Formula  Symmetry  System  Method  Remark  Result
Ni(001)/KCl(110)  -  -  r²SCAN+rVV10  this method failed a lab check: a work of adhesion's change between two substrates  work of separation 0.660 J/m²; work of adhesion (at most twice the metal's surface energy) 0.661 J/m²; contact angle 141 degrees
Mg2CdTe3  Cc  Tb on Cd's site  r²SCAN+rVV10 with HSE06 band edges  4f levels left out  transition level above valence band (+1/-1) 2.33 eV; transition level below conduction band (+1/-1) 0.38 eV
La2RuB10 (lanthanum ruthenium boride)  No. 55  -  r²SCAN  -  interband ε2 (0.5 eV) 3.8; interband ε2 (0.75 eV) 5.1; interband ε2 (1 eV) 12; interband ε2 (1.25 eV) 19; interband ε2 (1.5 eV) 15; interband ε2 (2 eV) 12
Ti3GeN2  No. 194  -  r²SCAN  -  net moment 0.00 μB/atom
intermetallic BaZnInBi2  No. 12  -  r²SCAN+rVV10  elastically unstable  elastic constant (C46) 3.5 GPa
intermetallic Au3Ag4  No. 71  +1.2% uniaxial strain along [010]  MACE-MPA-0 (machine-learned potential)  -  lowest optical phonon at the zone centre (negative if imaginary) 31.78 cm⁻¹
Zr2Ni14Si3 (zirconium nickel silicide)  No. 166  -  r²SCAN  -  permittivity at 633 nm (ε1) -9.9; permittivity at 633 nm (ε2) 22
SnPt4S7Se3  No. 156  at 3 GPa  r²SCAN+D3(BJ)  -  change in volume -7.101 %
Ga2Al2N3Sb  R3m  -  r²SCAN  -  density of states within about 0.2 eV of the Fermi level 0.131 states/eV per atom
CaAuZn2Ge  I4mm  -  HSE06  -  volume 19.7 Å³/atom
V2Te2O9  No. 14  C dopant on an O site, site 4e at 0.19 0.64 0.95  r²SCAN with HSE06 band edges  further charges may be stable  zero phonon line (hole capture at charge +3) 2.31 eV; relaxation energy (hole capture at charge +3) 1.77 eV
intermetallic La3YAg2  No. 26  -  r²SCAN  -  plasma frequency 2.32 eV; rms Fermi velocity 2.55 ×10⁵ m/s; resistivity times mean free path 24.3 ×10⁻¹⁶ Ω m²; lowest plasma frequency 1.85 eV; highest plasma frequency 2.68 eV; resistivity times mean free path along best axis 19.0 ×10⁻¹⁶ Ω m²
Th(AsO4)F  No. 12  at 300 K  r²SCAN  -  cubic forces at classical thermal displacements percent of harmonic 15
Sr2NbN3  C2/c  W on Nb's site  DD-RSH-CAM  -  transition level above valence band (+1/0) 3.06 eV; transition level below conduction band (+1/0) 0.83 eV; transition level above valence band (0/-1) 3.50 eV; transition level below conduction band (0/-1) 0.38 eV
amorphous Sb24Te39Se37  -  -  r²SCAN with HSE06's shift  a learned potential made the glass  refractive index at 1550 nm 4.324
C18H22Br4Hg2S2  No. 2  -  r²SCAN+rVV10  -  bulk over shear modulus 3.23; longitudinal sound speed 2.56 km/s; transverse sound speed 1.20 km/s; mean sound speed 1.35 km/s; Debye temperature 175 K; minimum lattice thermal conductivity 0.53 W/(m K)